{"formula": "CaV2O6", "sg": "C2/m", "case": "La on Ca's site, in the growth that favours it most", "xc": "r2SCAN with HSE06 band edges", "defect formation energy at the valence band maximum (q = +1) [eV]": -2.45, "defect formation energy at the valence band maximum (q = 0) [eV]": 1.01}
{"formula": "MgCdZn2TeS3", "sg": "Cm", "xc": "GGA-PBEsol", "harmonic mean of the directional hole effective masses [m0]": 0.347, "polycrystalline shear modulus in the Voigt-Reuss-Hill approximation [GPa]": 21.65, "Young's modulus (Voigt–Reuss–Hill average) [GPa]": 57.94, "highest phonon frequency at q = 0 for the cell used in the calculation [cm⁻¹]": 327.7, "mixing enthalpy with respect to P-42m MgCdZn2S4 and P-42m MgCdZn2Te4 [meV/atom]": 40.87, "Poisson's ratio (Voigt–Reuss–Hill average)": 0.338}
{"formula": "ullmannite-type BiIrTe", "xc": "r²SCAN", "remark": "signs depend on the cell's orientation", "piezoelectric strain constant d14 [pC/N]": -2.1}
{"formula": "CdDyGa", "sg": "P-62m", "xc": "r²SCAN", "phonon energy at which the cumulative resistivity at 77 K reaches 50% of its total [meV]": 12}
{"formula": "ScZr5Ni6", "sg": "Immm", "xc": "r²SCAN", "shortest Sc–Ni bond length [Å]": 2.63, "shortest Zr–Ni bond length [Å]": 2.68}
{"formula": "Ag2InMg4Pd", "sg": "R-3m", "xc": "r²SCAN", "plasma frequency ω_p [eV]": 7.28, "r.m.s. Fermi speed [×10⁵ m/s]": 11.7, "ρλ [×10⁻¹⁶ Ω m²]": 11.1, "ω_p,min [eV]": 6.98, "maximum plasma frequency [eV]": 7.42, "resistivity × MFP along the best axis [×10⁻¹⁶ Ω m²]": 10.7}
{"formula": "CFeMgRh2", "sg": "P4/mmm", "xc": "r2SCAN + SOC", "magneto-crystalline anisotropy energy density K_MCA [MJ/m³]": 0.79, "magnetic anisotropy energy (MAE) [meV per magnetic atom]": 0.31}
{"formula": "InLi5Te4", "sg": "P-42m", "xc": "r2SCAN+rVV10", "total magnetic moment per atom [μB per atom]": 0.0}
{"formula": "monoclinic Cu2GeS3", "experimental value": "density = 4.36 g/cm³", "xc": "r2SCAN+rVV10", "density [g/cm³]": 4.54, "energy relative to the most stable decomposition products [meV/atom]": 8, "cohesive energy of the solid [eV per atom]": 4.01}
{"formula": "CuS3SnY", "sg": "Ama2", "xc": "r²SCAN", "hull distance [meV/atom]": 28, "cohesive energy of the solid [eV per atom]": 4.56, "density [g/cm³]": 4.61, "formation energy with SOC [eV per atom]": -1.204}
{"formula": "B2Ba2F14Si", "sg": "R3", "xc": "r²SCAN", "density [g/cm³]": 3.63, "energy relative to the most stable decomposition products [meV/atom]": 30, "cohesive energy of the solid [eV per atom]": 5.37}
{"formula": "SrWO4(001) [I4_1/a]/Gd3NbO7(010) [Cmcm]", "xc": "r2SCAN+rVV10 with HSE06 band edges", "remark": "4f levels left out", "valence band lineup (film measured from the substrate) [eV]": -1.83, "conduction band lineup (film measured from the substrate) [eV]": -0.14}